Within r2SCAN, Ca13Ni2Sn2 (Immm) is found to have a unit-cell volume of 1113 Å³ and a number of formula units Z of 2.
VAu3 (Pm-3m) was studied in HSE06, where its unit-cell volume equals 69.94 Å³, its number of formula units Z equals 1 and its volume per atom equals 17.49 Å³.
Within PET-OMAD-S (machine-learned potential), WC-type RuB is found to have a unit-cell volume of 19.81 Å³ and a number of formula units Z of 1.
Within MS-B86bl, 75R-SiC (R3m) is found to have a unit-cell volume (hexagonal axes, Z = 75) of 1571 Å³.